With SCAN, we obtain for tausonite (STO) a unit cell volume (5 atoms) of 59.20 Å³. With LDA, we obtain for TaCuZn2 in P4/mmm, #123 a unit cell volume (4 atoms) of 53.68 Å³. Calculations on C26H16S2 in P2/c, #13 with r2SCAN+D3(BJ) yield a unit cell volume of 896.8 Å³ and a number of atoms in the cell of 88. Calculations on Ni5PdGe3 in Amm2 with PBEsol yield a unit cell volume of 218.2 Å³ and a number of formula units Z of 2. Calculations on MgSbSe2Br in C2/m, #12 with PET-OMat-S (machine-learned potential) yield a unit cell volume (20 atoms) of 548.3 Å³. Calculations on Hg3SeTe2 in I-4m2, #119 with HISS+SOC yield a unit cell volume (Z = 2) of 387.6 Å³. Calculations on Cs2AgGeCl5 in Cmc2_1, #36 with r2SCAN+rVV10 yield a unit cell volume of 1110 Å³ and a number of atoms in the cell of 36. Calculations on Cs4CaF5 in I4/m, #87 with PBEsol yield a unit cell volume (20 atoms) of 561.2 Å³. Calculations on HgMnF5 in C2/c, #15 with r2SCAN+U+rVV10 yield a unit cell volume (28 atoms) of 388.6 Å³ and a volume per atom of 13.88 Å³. Calculations on NiAg in R-3m with MACE-MPA-0 (machine-learned potential) yield a unit cell volume (hexagonal axes, Z = 3) of 87.18 Å³. With PBE, we obtain for AlGaAs2 in P3m1, #156 a unit cell volume of 189.2 Å³ and a number of formula units Z of 2. Calculations on AuAl in Pnma, #62 with r2SCAN+SOC yield a unit cell volume (Z = 4) of 137.1 Å³ and a volume per atom of 17.13 Å³.